Calculated properties

1. MoBr6 (R-3): sX-LDA theoretical electronic band gap 0.50 eV
2. TaRu₅Si₄ (P4/mmm, tetragonal), (110) slab, 8.2 Å thick film: HSE06 hybrid DFT theoretical electronic band gap 0.00 eV